Computed values

Calculations on TiTa3(PO4)6 (space group #1) with r2SCAN+U yield a shear modulus of elasticity of 36.4 GPa, an elastic modulus (E) of 93.7 GPa, a Poisson's ratio of 0.29, a mass per unit volume of 3.98 g/cm^3, a K of 67.7 GPa and a universal anisotropy index A^U of 1.6.